{"formula": "K₂HfTe₃", "sg": "C2/m", "xc": "r2SCAN+rVV10", "magnetic moment [μB/formula unit]": 0.00}
{"formula": "NaSr₂BrO₆", "sg": "C2/m", "xc": "DFT-r2SCAN", "magnetic moment [μB/formula unit]": 0.00}